First-principles data

Task: estimate the r2SCAN result for Ba2Pt3AgGa4 [P-4m2].
Answer: DOS at E$_F$ with SOC 0.56 per eV per atom

Q: What does r2SCAN give for MnNiIr2 [I-4m2]?
A: The DOS at E$_F$ with SOC is 0.97 per eV per atom and the SOC-corrected cohesive energy is 5.34 eV/atom.

Task: estimate the r2SCAN result for La$_3$Pt$_8$Ge$_3$ [C2/m].
Answer: DOS at E$_F$ with SOC 0.40 per eV per atom

Task: estimate the r2SCAN result for L12 YPt$_3$ [Pm$\bar{3}$m].
Answer: DOS at E$_F$ with SOC 0.76 per eV per atom and SOC-corrected cohesive energy 5.89 eV/atom

Q: What does r2SCAN give for Ba6Ag5Au [Cmmm]?
A: The DOS at E$_F$ with SOC is 0.90 per eV per atom.

Q: What does r2SCAN give for Sc$_8$SnS$_4$ [I4/m]?
A: The DOS at E$_F$ with SOC is 0.42 per eV per atom.

Task: estimate the r2SCAN result for Li$_2$Ba$_2$PtO$_6$ [R$\bar{3}$m].
Answer: DOS at E$_F$ with SOC 0.26 per eV per atom

Q: What does r2SCAN give for PtCu$_3$ [I4/mmm]?
A: The DOS at E$_F$ with SOC is 0.29 per eV per atom and the SOC-corrected cohesive energy is 4.35 eV/atom.

Q: What does r2SCAN give for In$_{15}$Sn$_4$Bi [P4/mmm]?
A: The DOS at E$_F$ with SOC is 0.48 per eV per atom.

Task: estimate the r2SCAN result for Nb$_4$MoIr$_5$ [P4/mmm].
Answer: DOS at E$_F$ with SOC 0.78 per eV per atom

Q: What does r2SCAN give for Ba$_2$Pd$_6$SiSb [R$\bar{3}$m]?
A: The DOS at E$_F$ with SOC is 0.41 per eV per atom.

Q: What does r2SCAN give for MgNi$_6$Sn [P$\bar{6}$m2]?
A: The DOS at E$_F$ with SOC is 0.71 per eV per atom.

Task: estimate the r2SCAN result for Ca$_2$ScPt$_4$Ge$_3$ [P$\bar{4}$m2].
Answer: DOS at E$_F$ with SOC 0.55 per eV per atom

Task: estimate the r2SCAN result for La$_4$Ir$_2$Au$_5$ [P2/m].
Answer: DOS at E$_F$ with SOC 0.46 per eV per atom

Q: What does r2SCAN give for NiAu$_2$Zn [P4/mmm]?
A: The DOS at E$_F$ with SOC is 0.27 per eV per atom.

Task: estimate the r2SCAN+rVV10 result for Ba$_2$Au$_5$Bi$_3$ [Ibam].
Answer: DOS at E$_F$ with SOC 0.32 per eV per atom